DFT results

Cs2BiInBr6 [P21/c] was studied in HSEsol, where its cell volume V equals 791.4 Å³ and its number of atoms in the cell equals 20. Within MACE-MPA-0 (machine-learned potential), ScVSi [P4/nmm] is found to have a unit cell volume (Z = 2) of 100.7 Å³ and a volume per atom of 16.78 Å³. Within rVV10, C4H4I2 [P-1] is found to have a unit-cell volume of 323.2 Å³ and a number of formula units Z of 2. Mg2MnCdSeTe3 [Pm] was studied in HSE06 (remark: not the ground state), where its cell volume V equals 255.9 Å³, its number of formula units Z equals 1 and its volume per atom equals 31.99 Å³. Within r²SCAN, Ti2TaVC4 [P63/mmc] is found to have a unit cell volume (16 atoms) of 161.0 Å³ and a volume per atom of 10.06 Å³. α-magnesium sulphate was studied in MACE-MPA-0 (machine-learned potential), where its unit cell volume (24 atoms) equals 275.6 Å³ and its volume per atom equals 11.48 Å³. NiCu3 [I4/mmm] was studied in r²SCAN, where its unit cell volume equals 89.32 Å³ and its number of atoms in the cell equals 8. Within PBE, Al5InGa2P2As6 [Pm] is found to have a unit cell volume of 382.6 Å³ and a number of atoms in the cell of 16.